{"formula": "CuCoP2O7", "sg": "P1", "xc": "r2SCAN+U and HSE06", "highest longitudinal piezoelectric constant e [C m⁻²]": 1.10, "square of the maximum thickness-mode electromechanical coupling factor [%]": 6.3, "maximum e31,f [C m⁻²]": 2.71}
{"formula": "YFe(AsO4)2", "sg": "No. 119", "xc": "r2SCAN+U and HSE06", "highest longitudinal piezoelectric constant e [C m⁻²]": 0.66, "longitudinal piezoelectric d constant maximised over direction [pC/N]": 5.1, "largest piezoelectric shear constant d [pC/N]": 13.4, "hydrostatic charge coefficient dh (absolute value) [pC/N]": 0.0, "effective g33 along the optimum direction [mV m/N]": 20.3, "square of the maximum thickness-mode electromechanical coupling factor [%]": 0.8}